DFT results

r2SCAN+rVV10 run on Y2ScAl3N6 [C2/m, monoclinic] finished: conventional cell volume = 260.7 Å³, number of formula units Z = 2
GGA-PBEsol run on LaIn3 [Pm-3m, cubic] finished: conventional cell volume (Z = 1) = 104.1 Å³
r2SCAN+rVV10 run on HfSe3 [P21/m, monoclinic] finished: conventional cell volume = 188.9 Å³, number of atoms in the cell = 8, volume per atom = 23.61 Å³
r²SCAN run on Cu3Nb2O8 [P-1] finished: conventional cell volume = 149.8 Å³, number of formula units Z = 1
HSE run on LaMg2Ag4 [I4/mmm, tetragonal] finished: conventional cell volume = 297.2 Å³, number of atoms in the cell = 14
LDA run on TiSi2O6 [C2, monoclinic] finished: conventional cell volume (Z = 2) = 247.1 Å³
r²SCAN run on Sc2SiTe [I41/amd, tetragonal] finished: conventional cell volume = 371.4 Å³, number of atoms in the cell = 16
HSE run on Ir3RhIn4 [Im-3m, cubic] finished: conventional cell volume = 265.2 Å³, number of formula units Z = 2
PBE+SOC run on NaIF2 [R-3m] finished: conventional cell volume (hexagonal axes, Z = 3) = 285.8 Å³, volume per atom = 23.81 Å³
r²SCAN run on Ba14Rh3Ag6 [P3m1, trigonal] finished: conventional cell volume = 936.8 Å³, number of formula units Z = 1
GGA-PBEsol run on Tl3ErV2O8 [P-3m1, trigonal] finished: conventional cell volume (14 atoms) = 230.5 Å³
LAK run on GaAlP2 [P-4m2, tetragonal] finished: conventional cell volume = 83.55 Å³, number of formula units Z = 1, volume per atom = 20.89 Å³
MACE-MPA-0 (machine-learned potential) run on ZnTe [P63mc, hexagonal] finished: conventional cell volume (Z = 8) = 478.0 Å³
r²SCAN run on SnGe2Si5 [P3m1, trigonal] finished: conventional cell volume = 178.7 Å³, number of formula units Z = 1
GGA-PBE run on ordered CaMg0.5Cd0.5F4 [Pmm2, orthorhombic] finished: conventional cell volume = 155.8 Å³, number of atoms in the cell = 12, volume per atom = 12.98 Å³
GGA-PBEsol run on CsLiI2 [P4/nmm, tetragonal] finished: conventional cell volume = 318.1 Å³, number of formula units Z = 2
GGA-PBEsol run on CsBS2 [Immm, orthorhombic] finished: conventional cell volume = 405.4 Å³, number of atoms in the cell = 16, volume per atom = 25.34 Å³
GGA-PBE run on LaSc3Co4Te4 [P-43m, cubic] finished: conventional cell volume (Z = 1) = 238.9 Å³
r²SCAN run on 1T-ZrS2 [P-3m1] finished: conventional cell volume = 72.03 Å³, number of formula units Z = 1
Stillinger-Weber (force field) run on Cd4S2SeTe [R3m, rhombohedral] finished: conventional cell volume (hexagonal axes) = 662.9 Å³, number of formula units Z = 3
r2SCAN+rVV10 run on Y4ON3 [R-3m, rhombohedral] finished: conventional cell volume (hexagonal axes) = 344.2 Å³, number of formula units Z = 3
GGA-PBE run on Ho2CoGa6Si4 [R-3m] finished: conventional cell volume (hexagonal axes, Z = 3) = 741.8 Å³, volume per atom = 19.02 Å³
r2SCAN+rVV10 run on TlIn3Se4 [I422] finished: conventional cell volume = 441.8 Å³, number of formula units Z = 2, volume per atom = 27.61 Å³
GGA-PBEsol run on CoPt6Mn5 [Cmmm] finished: conventional cell volume (Z = 2) = 334.8 Å³